First-principles data

According to r²SCAN + spin-orbit coupling, negative charge carriers (e⁻) in BaGaAsO (space group P63mc, #186) has a maximum S²σ/τ at 300 K of 8.1 ×10¹⁰ W/(m K² s), a maximum S²σ/τ at 600 K of 16 ×10¹⁰ W/(m K² s) and a maximum S²σ/τ at 900 K of 24 ×10¹⁰ W/(m K² s).
According to HSE06 + spin-orbit coupling, negative charge carriers (e⁻) in BeSnN2 (space group Pna21, #33) has a maximum S²σ/τ at 300 K of 2.0 ×10¹⁰ W/(m K² s), a maximum S²σ/τ at 600 K of 5.5 ×10¹⁰ W/(m K² s) and a maximum S²σ/τ at 900 K of 9.9 ×10¹⁰ W/(m K² s).
According to HSE06 + spin-orbit coupling, free holes in YCu2ScO2Se2 (space group P4mm, #99) has a maximum S²σ/τ at 300 K of 26 ×10¹⁰ W/(m K² s), a maximum S²σ/τ at 600 K of 63 ×10¹⁰ W/(m K² s) and a maximum S²σ/τ at 900 K of 85 ×10¹⁰ W/(m K² s).
At the r²SCAN + spin-orbit coupling level, free holes in PtCr2O8 (space group C2/m, #12) (remark: The undoped crystal's own electrons and holes change the coefficient by 10 μV/K or more up to 10¹⁹ per cm³ at 900 K, and the second set's often at heavier doping and lower temperature too. Those values, of which some even have their sign reversed, hang on the gap, and on giving electrons and holes the same relaxation time. r2SCAN usually makes a gap too narrow. HSE06 gives these bands a gap of 2.12 eV) shows a maximum S²σ/τ at 300 K of 16 ×10¹⁰ W/(m K² s), a maximum S²σ/τ at 600 K of 25 ×10¹⁰ W/(m K² s) and a maximum S²σ/τ at 900 K of 26 ×10¹⁰ W/(m K² s).